Q: What does r2SCAN give for NbCrCN (space group R3m) (remark: another spin order may be lower)?
A: The magnetic moment per formula unit is 2.01 μB.